{"compound": "N-phase sodium niobium oxide", "method": "r2SCAN+rVV10", "unit cell volume (hexagonal axes) [Å³]": 355.2, "number of atoms in the cell": 30}
{"compound": "Pt3Cd3In2", "space_group": "Pmm2", "method": "PET-OMat-S (machine-learned potential)", "cell volume (8 atoms) [Å³]": 152.0}
{"compound": "Cs2SiP2", "space_group": "Ibam", "method": "r²SCAN", "unit cell volume [Å³]": 668.8, "number of formula units Z": 4, "volume per atom [Å³]": 33.44}
{"compound": "KNbSe2", "space_group": "P63/mmc", "method": "r²SCAN", "unit cell volume [Å³]": 183.5, "number of formula units Z": 2}
{"compound": "NiPd2O4", "space_group": "Cmmm", "method": "SevenNet-0 (machine-learned potential)", "unit-cell volume (Z = 2) [Å³]": 156.7}
{"compound": "Fe7Cu", "space_group": "Fm-3m", "method": "HSE12s", "volume of the conventional unit cell (32 atoms) [Å³]": 423.3, "volume per atom [Å³]": 13.23}
{"compound": "ZrNbAg12Sb2", "space_group": "I4/mmm", "method": "GGA-PBEsol", "unit cell volume [Å³]": 581.7, "number of atoms in the cell": 32}
{"compound": "VNiGa", "space_group": "P63/mmc", "method": "HSE06", "cell volume V [Å³]": 74.80, "number of formula units Z": 2, "volume per atom [Å³]": 12.47}